Calculated properties

With derived from diffusion Monte Carlo on cohesion (with LDA's fixed nodes) and from the RPA on formation and cohesion (on r2SCAN's orbitals), we obtain for magnesium hexafluorosilicate (R-3) a RPA underestimation of the cohesive energy of 0.23 eV atom⁻¹.
With derived from diffusion Monte Carlo on cohesion (with LDA's fixed nodes) and from the RPA on formation and cohesion (on r2SCAN's orbitals), we obtain for silicon phosphide (P6_3/mmc) a RPA underestimation of the cohesive energy of 0.11 eV atom⁻¹.